CrAuSe2 in R3m, no. 160 / HSE12s / volume of the conventional unit cell (hexagonal axes, 12 atoms): 253.6 Å³
Au2Br3Cl in Pm, no. 6 / r2SCAN+D3(BJ) / volume of the conventional unit cell (6 atoms): 168.1 Å³
NiHoSb in F-43m, no. 216 / GGA-PBEsol / unit cell volume: 242.4 Å³ / number of formula units Z: 4
gamma-CuBr in F-43m / DFT-LDA / unit cell volume (8 atoms): 166.9 Å³ / volume per atom: 20.86 Å³
HfZn in Pnma / r²SCAN / unit-cell volume (Z = 4): 143.5 Å³
C12H6Se6 in C2/c, no. 15 / BEEF-vdW / unit cell volume (Z = 4): 1673 Å³ / volume per atom: 17.42 Å³
VAlSr2O6 in Fm-3m, no. 225 / MS2 / unit cell volume: 438.6 Å³ / number of atoms in the cell: 40
L12 GaFe3 / r²SCAN / volume of the conventional unit cell: 48.28 Å³ / number of atoms in the cell: 4 / volume per atom: 12.07 Å³
Ba5GeN2 in Pm, no. 6 / r²SCAN / volume of the unit cell (Z = 2): 573.6 Å³
GaCd2NaO4 in I-42m, no. 121 / r²SCAN / conventional cell volume: 234.7 Å³ / number of formula units Z: 2 / volume per atom: 14.67 Å³
LiAlSe2 in Cm / PET-MAD-S 1.6 (machine-learned potential) / cell volume V (Z = 2): 185.2 Å³
molybdic anhydride-II in P21/m, no. 11 / vdW-DF2 / volume of the unit cell (Z = 2): 110.3 Å³
Rh2RuTi3 in P4/mmm, no. 123 / PET-OMat-S (machine-learned potential) / conventional cell volume (Z = 1): 89.04 Å³
NiYC2 in Amm2, no. 38 / GGA-PBEsol / cell volume: 94.52 Å³ / number of atoms in the cell: 8
Ag2CsBr3 in Cmcm, no. 63 / r2SCAN+rVV10 / volume of the conventional unit cell (Z = 4): 786.0 Å³ / volume per atom: 32.75 Å³
NiHfLa in P4/nmm, no. 129 / HSE / volume of the unit cell (Z = 2): 137.9 Å³
ZnCu2Cl4 in I-42m, no. 121 / r²SCAN / unit cell volume (Z = 2): 303.0 Å³
MgHfN2 in I41/amd / PET-OMat-S (machine-learned potential) / cell volume V: 180.6 Å³ / number of formula units Z: 4
lead zirconate titanate 50/50 (Pb2ZrTiO6) in P4/mmm, no. 123 / GGA-PBE / unit cell volume (10 atoms): 135.7 Å³
VAlMgO4 in P4122, no. 91 / r²SCAN / conventional cell volume: 279.2 Å³ / number of atoms in the cell: 28 / volume per atom: 9.970 Å³
9R-zinc monosulfide / DFT-LDA / volume of the conventional unit cell (hexagonal axes, Z = 9): 336.8 Å³ / volume per atom: 18.71 Å³
Sr2CaO3 in C2/m / r2SCAN+rVV10 / cell volume V (Z = 4): 380.4 Å³
TiPSe in Immm, no. 71 / PET-OMat-S (machine-learned potential) / unit cell volume (Z = 4): 201.9 Å³
CuAuSrSi2 in I-4m2, no. 119 / WC / volume of the conventional unit cell: 183.6 Å³ / number of formula units Z: 2 / volume per atom: 18.36 Å³